First-principles data

At the strained cells' levels (r2SCAN, without spin-orbit coupling) level, HgSe3 [C2] (temperature: 600, bands: hse06, carriers: electrons, doping: 19) shows an electron deformation potential of 1.0 eV.
At the strained cells' levels (r2SCAN, without spin-orbit coupling) level, Mg3V2O8 [Cmce] shows an electron deformation potential of 0.5 eV.
According to strained cells' levels (r2SCAN, without spin-orbit coupling), CuCdAuSiTe4 [I-4] (temperature: 600, bands: hse06, carriers: electrons, doping: 19) has an electron deformation potential of 6.2 eV.
According to strained cells' levels (r2SCAN, without spin-orbit coupling), NaMo2O4 [P-1] (temperature: 900, bands: hse06, carriers: electrons, doping: 19) has an electron deformation potential of 1.7 eV.